DFT results

| Formula | Symmetry | Method | Unit cell volume [Å³] | Number of atoms in the cell |
|---|---|---|---|---|
| ordered PtGe₀.₅Si₀.₅ | Pmn2₁ | PET-OMAD-S (machine-learned potential) | 124.0 | 8 |